| crystal | symmetry | theory | E_f [eV/atom] |
|---|---|---|---|
| Ba3Nb6O26Si4 | P31m | r²SCAN | -3.1 |